DFT results

Task: estimate the PET-OMat-S (machine-learned potential) result for ordered In0.5Ga0.5N (No. 115).
Answer: cell volume (4 atoms) 55.25 Å³

Q: What does r2SCAN meta-GGA give for Y5HfIr6 (No. 65)?
A: The conventional cell volume is 467.8 Å³ and the number of atoms in the cell is 24.

Q: What does r2SCAN meta-GGA give for MoCuO4 (No. 65)?
A: The conventional cell volume (12 atoms) is 133.6 Å³.

Q: What does r2SCAN meta-GGA give for Sr3B2S6 (C2/c)?
A: The volume of the conventional unit cell is 1031 Å³ and the number of atoms in the cell is 44.

Q: What does MACE-MPA-0 (machine-learned potential) give for BaPtTeO6 (No. 149)?
A: The volume of the unit cell (Z = 1) is 144.6 Å³.

Task: estimate the r2SCAN meta-GGA result for MgCdHg3S5 (R3m).
Answer: unit cell volume (hexagonal axes) 756.3 Å³ and number of formula units Z 3

Task: estimate the TM result for HfTa2C3 (No. 71).
Answer: volume of the conventional unit cell 136.6 Å³ and number of atoms in the cell 12

Q: What does r2SCAN meta-GGA give for MgZrPdZn (No. 216)?
A: The unit-cell volume is 276.7 Å³ and the number of formula units Z is 4.

Task: estimate the DFT-LDA result for CsHgAs3O6 (No. 146).
Answer: unit cell volume (hexagonal axes, 33 atoms) 626.8 Å³ and volume per atom 18.99 Å³

Task: estimate the r²SCAN+D4 result for AgIO3 (No. 160).
Answer: unit-cell volume (hexagonal axes) 254.7 Å³, number of atoms in the cell 15 and volume per atom 16.98 Å³

Q: What does SevenNet-0 (machine-learned potential) give for Ba4As3 (No. 220)?
A: The unit cell volume is 1026 Å³ and the number of atoms in the cell is 28.

Task: estimate the rev-vdW-DF2 result for Ge3SSeTe (No. 156).
Answer: conventional cell volume (6 atoms) 141.6 Å³

Q: What does r2SCAN meta-GGA give for Zr3Zn2O (No. 213)?
A: The unit cell volume (24 atoms) is 387.8 Å³.

Task: estimate the BEEF-vdW result for LuCu4In (No. 216).
Answer: unit cell volume 381.0 Å³, number of atoms in the cell 24 and volume per atom 15.87 Å³

Q: What does r2SCAN meta-GGA give for Ca2Pd4GeSb3 (No. 115)?
A: The unit cell volume (Z = 1) is 216.3 Å³.

Task: estimate the r²SCANh result for Li2Ti4O9 (No. 165).
Answer: cell volume 298.8 Å³ and number of atoms in the cell 30

Task: estimate the r²SCAN+rVV10 result for rock salt NaBr (No. 225).
Answer: conventional cell volume 201.8 Å³, number of formula units Z 4 and volume per atom 25.23 Å³

Q: What does r²SCAN+rVV10 give for Pt3P7 (No. 148)?
A: The cell volume V (hexagonal axes, 30 atoms) is 529.2 Å³.

Q: What does SevenNet-l3i5 (machine-learned potential) give for MnNi3 (P4/mmm) (remark: doubtful: it relaxed to a cell whose proportions differ from the given one's by over 8%)?
A: The unit-cell volume (Z = 1) is 42.94 Å³.

Task: estimate the SevenNet-l3i5 (machine-learned potential) result for YCrSi (P4/nmm) (remark: not the ground state).
Answer: unit cell volume (Z = 2) 115.1 Å³ and volume per atom 19.18 Å³

Q: What does r²SCAN+U give for Ge4Mo2O9 (No. 55)?
A: The cell volume (30 atoms) is 414.0 Å³.

Task: estimate the PET-OMat-S (machine-learned potential) result for La4BiSbAsTe (No. 2).
Answer: cell volume (Z = 2) 542.1 Å³

Q: What does DFT-LDA give for Pb2CuCdO4 (P4/mmm)?
A: The cell volume is 125.3 Å³ and the number of atoms in the cell is 8.

Task: estimate the r²SCAN+rVV10 result for SrZnO2 (No. 62).
Answer: cell volume V (Z = 4) 217.0 Å³